formula & symmetry & system & theory & result \\
\hline
monoclinic intermetallic Hf$_{2}$ScCu$_{3}$Al$_{6}$ & C2/m, no. 12 & - & r²SCAN & average distance from Hf to its 12 nearest neighbors 2.824 Å; average distance from Sc to its 12 nearest neighbors 2.825 Å \\
chalcopyrite CdGeP2 & I-42d & Fe substituting for Ge, 1 in 8 & r²SCAN & lattice parameter along the a axis 5.735 Å; lattice constant c 10.75 Å; doped-site bond distance d$_{avg}$, averaged over the 4 nearest neighbours 2.156 Å; relative variation of the volume per atom -1.575 % \\
tetragonal intermetallic Sr$_{2}$Pt$_{3}$Ga$_{4}$Sn & P$\bar{4}$m2, no. 115 & 119Sn Mössbauer effect & r²SCAN & isomer shift (IS) at the Sn site relative to CaSnO$_{3}$ or SnO$_{2}$ 1.91 mm/s; Sn Mössbauer ΔE$_{Q}$ 1.20 mm/s; principal EFG component V$_{zz}$ at the Sn site -14.4 ×10²¹ V/m²; EFG asymmetry parameter η at the Sn site 0.00 \\
orthorhombic barium copper germanide BaCu$_{4}$Ge$_{2}$ & Cmmm, no. 65 & - & r²SCAN & crystal density 6.87 g/cm3 \\